First-principles data

Formula, Space group, Method, Remark, Net moment [μB/formula unit]
Na2Ni2C6O15, R-3c, r²SCAN+U, the magnetic order is undecided, 0.00